Calculated properties

According to DFT (r2SCAN), Ta2AuN [P-6m2, #187] has a conventional cell volume of 56.80 Å³ and a number of atoms in the cell of 4. According to DFT (r2SCAN), Ti3Mo3B4 [Amm2, #38] has a unit cell volume of 226.0 Å³, a number of atoms in the cell of 20 and a volume per atom of 11.30 Å³. According to DFT (LDA), Na2Zn3(SeO3)4 [C2/c, #15] has a unit cell volume of 1108 Å³ and a number of atoms in the cell of 84. At the hybrid DFT (HSE06) level, YNi3ZnAl [P2/m, #10] shows a cell volume V of 88.01 Å³ and a number of atoms in the cell of 6. According to DFT-PBEsol, Rb3NbSe2Te2 [Fmm2, #42] has a volume of the conventional unit cell (Z = 4) of 1236 Å³. At the DFT-PBE level, Li2TaNbO6 [R3] shows a unit cell volume (hexagonal axes, 30 atoms) of 325.2 Å³. According to DFT-PBE, Ni2GeSi [P21/m, #11] has a unit cell volume of 104.0 Å³ and a number of formula units Z of 2. At the revTPSS level, AgCuAl2Se4 [Amm2] shows a conventional cell volume (16 atoms) of 368.5 Å³ and a volume per atom of 23.03 Å³. According to MACE-MPA-0 (machine-learned potential), Sr2AgGa [Fm-3m, #225] has a unit cell volume (16 atoms) of 497.2 Å³. At the r2SCAN+rVV10 level, MgGa2SiP4 [I-42m, #121] shows a unit cell volume of 327.0 Å³ and a number of formula units Z of 2. According to hybrid DFT (HSE06), TiNb2CN2 [P-3m1] has a conventional cell volume (Z = 1) of 61.94 Å³. According to DFT (r2SCAN), ordered Mg0.5Zn0.5Se [Pmn21, #31] has a cell volume V (8 atoms) of 195.4 Å³ and a volume per atom of 24.42 Å³. According to DFT-PBEsol, SrMg2Sb2 [P-3m1, #164] has a volume of the conventional unit cell of 147.9 Å³ and a number of formula units Z of 1. According to MACE-MPA-0 (machine-learned potential), CsErS2 [R-3m, #166] has a cell volume (hexagonal axes, Z = 3) of 346.9 Å³ and a volume per atom of 28.91 Å³. According to DFT (r2SCAN), Ba2AgO2Cl2 [I4/mmm, #139] has a volume of the unit cell of 300.3 Å³, a number of atoms in the cell of 14 and a volume per atom of 21.45 Å³. According to DFT-PBE, AlYO3 [P3m1, #156] has a unit-cell volume (5 atoms) of 63.02 Å³ and a volume per atom of 12.60 Å³.